Simulation summary

Ba2 Lu2 O5 [Ima2, #46], at 300 K
functional: DFT (r2SCAN)
cubic-to-harmonic force ratio in percent at classical thermal displacements: 17
Γ_4ph as a percentage of Γ_total for heat-carrying phonons: 10
coherence contribution to lattice thermal conductivity in percent: 14

Se2 Th1 [Pnma, #62], at 600 K
functional: r2SCAN+rVV10
cubic-to-harmonic force ratio in percent at classical thermal displacements: 22
Γ_4ph as a percentage of Γ_total for heat-carrying phonons: 15
coherence contribution to lattice thermal conductivity in percent: 21

Mo2 S3 Se1 [P-6m2, #187], at 300 K
functional: r2SCAN+rVV10
cubic-to-harmonic force ratio in percent at classical thermal displacements: 12
Γ_4ph as a percentage of Γ_total for heat-carrying phonons: 2
coherence contribution to lattice thermal conductivity in percent: 0.00

Na4OsH6 [R-3c], at 300 K
functional: DFT (r2SCAN)
cubic-to-harmonic force ratio in percent at classical thermal displacements: 24
coherence contribution to lattice thermal conductivity in percent: 7

Be1 Cd2 O3 [Cmc2_1, #36], at 300 K
functional: DFT (r2SCAN)
cubic-to-harmonic force ratio in percent at classical thermal displacements: 19
Γ_4ph as a percentage of Γ_total for heat-carrying phonons: 13
coherence contribution to lattice thermal conductivity in percent: 5

double perovskite La2MgHfO6, at 300 K
functional: DFT (r2SCAN)
cubic-to-harmonic force ratio in percent at classical thermal displacements: 14
Γ_4ph as a percentage of Γ_total for heat-carrying phonons: 6
coherence contribution to lattice thermal conductivity in percent: 11

Mg3 Mo1 N4 [Pmn2_1, #31], at 300 K
functional: DFT (r2SCAN)
cubic-to-harmonic force ratio in percent at classical thermal displacements: 15
Γ_4ph as a percentage of Γ_total for heat-carrying phonons: 2
coherence contribution to lattice thermal conductivity in percent: 1

Ca1 O4 Y2 [Fd-3m, #227], at 300 K
functional: DFT (r2SCAN)
cubic-to-harmonic force ratio in percent at classical thermal displacements: 15
Γ_4ph as a percentage of Γ_total for heat-carrying phonons: 3
coherence contribution to lattice thermal conductivity in percent: 3

Al6 B4 Cu2 O17 [Cm, #8], at 300 K
functional: DFT (r2SCAN)
cubic-to-harmonic force ratio in percent at classical thermal displacements: 12
Γ_4ph as a percentage of Γ_total for heat-carrying phonons: 12
coherence contribution to lattice thermal conductivity in percent: 22

Bi2 Se6 Sr3 [R-3m, #166], at 300 K
functional: r2SCAN+rVV10
cubic-to-harmonic force ratio in percent at classical thermal displacements: 21
Γ_4ph as a percentage of Γ_total for heat-carrying phonons: 10
coherence contribution to lattice thermal conductivity in percent: 15

La2 O7 Ti2 [P2_1, #4], at 300 K
functional: DFT (r2SCAN)
cubic-to-harmonic force ratio in percent at classical thermal displacements: 13
Γ_4ph as a percentage of Γ_total for heat-carrying phonons: 9
coherence contribution to lattice thermal conductivity in percent: 46

Ca1 P2 Si1 [P4_12_12, #92], at 300 K
functional: DFT (r2SCAN)
cubic-to-harmonic force ratio in percent at classical thermal displacements: 17
Γ_4ph as a percentage of Γ_total for heat-carrying phonons: 6
coherence contribution to lattice thermal conductivity in percent: 20